Simulation summary

| Compound | Space group | Theory | Remark | Net moment per formula unit [μB] |
|---|---|---|---|---|
| Ca3Mn2Si4O14 | C2/c, No. 15 | r2SCAN+U | - | 8.00 |
| Co4Ti3Fe | Im-3m | hybrid DFT (HSE06) | another spin order may be lower | 7.88 |
| LaRuSi2 | P21/m, No. 11 | DFT (r2SCAN) | - | 0.00 |
| Al3CrO6 | R3, No. 146 | r2SCAN+U | - | 0.00 |
| C15 HfV2 | - | revPBE | - | 0.89 |
| LiGdW2B6 | Pm | DFT (r2SCAN) | - | 0.00 |
| Zn4CoO5 | P3m1, No. 156 | r2SCAN+U | - | 0.00 |
| Cu2MnZrSe4 | Fmm2, No. 42 | optPBE-vdW | - | 0.00 |
| CeCo3B2 | P6/mmm, No. 191 | r2SCAN0 | - | 0.14 |
| Sr2CuO3 | Immm, No. 71 | r2SCAN+U | - | 0.00 |
| MnFeCoNi9 | P4mm, No. 99 | WC | another spin order may be lower | 13.67 |
| RuCoNi2 | R-3m, No. 166 | DFT (r2SCAN) | another spin order may be lower | 3.18 |
| NbIr3B2 | P6/mmm, No. 191 | DFT-PBE | - | 0.00 |
| Fe2CoNiGe8 | Immm | DFT (r2SCAN) | another spin order may be lower | 1.47 |
| Ta3Fe2Si | Fd-3m, No. 227 | DFT (r2SCAN) | - | 0.00 |
| InGaSeS2 | Cmc21, No. 36 | hybrid DFT (HSE06) | - | 0.00 |
| Mn2Fe5Al | I4/mmm, No. 139 | DFT (r2SCAN) | - | 12.42 |
| CuCo6Ni | Pm, No. 6 | DFT-PBEsol | another spin order may be lower | 10.17 |
| Zn3Mn4GeN8 | R3m | DFT (r2SCAN) | the magnetic order is undecided | 2.09 |
| SrGeO3 | P-1 | DFT (r2SCAN) | - | 0.00 |
| RuNi3Cu2 | P3m1, No. 156 | HISS | another spin order may be lower | 3.91 |
| Sc2CoIr5B2 | P4/mbm, No. 127 | DFT (r2SCAN) | - | 0.48 |
| Ni6Pd8In | Cmmm, No. 65 | DFT (r2SCAN) | the magnetic order is undecided | 5.88 |
| ZrSeS | P21/m, No. 11 | r2SCAN+rVV10 | - | 0.00 |
| CsCl-type MnHg | Pm-3m | PBEsol+SOC | - | 0.00 |
| LiAl2PS2 | I-4m2, No. 119 | DFT (r2SCAN) | - | 0.00 |
| ZnTi2GeS6 | P-3m1, No. 164 | r2SCAN+rVV10 | - | 0.00 |
| cubic SrTiO3 | Pm-3m | DFT (r2SCAN) | - | 0.00 |
| Ti3Pd2PtIn3 | P-62m, No. 189 | r2SCAN+SOC | another spin order may be lower | 2.22 |
| In2SbTe | P4/mmm, No. 123 | r2SCAN+rVV10 | - | 0.00 |
| PdSiSe | P213 | DFT (r2SCAN) | - | 0.00 |
| Na2RhSb | F-43m, No. 216 | DFT (r2SCAN) | - | 0.00 |